monoclinic La₂ScAl (space group P2₁/m)
functional: DFT (r2SCAN)
energy above the ground-state hull: 44 meV/atom
E_coh: 4.10 eV/atom
electronic DOS g(EF): 1.11 per eV per atom
γ_bare: 10.40 mJ/(mol K²)
D_calc: 5.10 g/cm^3

RuWO5 (space group Amm2)
functional: PBEsol+DMFT
electronic specific heat coefficient: 5.712 mJ/(mol K²)

orthorhombic Co₃RhIr₄ (space group Pmma)
functional: DFT (r2SCAN)
energy above the ground-state hull: 63 meV/atom
E_coh: 5.96 eV/atom
electronic DOS g(EF): 0.95 per eV per atom
γ_bare: 17.92 mJ/(mol K²)
D_calc: 16.64 g/cm^3
formation energy per atom including spin-orbit coupling: 0.044 eV/atom

orthorhombic Y₃CuAl₄ (space group Pmmn)
functional: DFT (r2SCAN)
energy above the ground-state hull: 97 meV/atom
E_coh: 4.25 eV/atom
electronic DOS g(EF): 0.57 per eV per atom
γ_bare: 10.72 mJ/(mol K²)
D_calc: 4.14 g/cm^3

TiCo3 (space group I4/mmm)
functional: PBEsol+DMFT
electronic specific heat coefficient: 20.480 mJ/(mol K²)

cubic Cu₆SnO₈ (space group Fm-3m)
functional: DFT (r2SCAN)
heat capacity at 50 K and constant volume: 42 J/(mol K)
heat capacity at 100 K and constant volume: 116 J/(mol K)
heat capacity at 200 K and constant volume: 226 J/(mol K)
heat capacity at 298 K and constant volume: 288 J/(mol K)
heat capacity at 600 K and constant volume: 348 J/(mol K)
heat capacity at 1000 K and constant volume: 364 J/(mol K)

tetragonal U₂Co₃IrP₄ (space group P-4m2)
functional: DFT (r2SCAN)
energy above the ground-state hull: 3 meV/atom
E_coh: 5.48 eV/atom
electronic DOS g(EF): 0.51 per eV per atom
γ_bare: 11.9 mJ/(mol K²)
D_calc: 11.09 g/cm^3
formation energy per atom including spin-orbit coupling: -0.907 eV/atom

tetragonal FeNiZn₄Ag₂ (space group P4/mmm)
functional: PBEsol+DMFT
electronic specific heat coefficient: 64.712 mJ/(mol K²)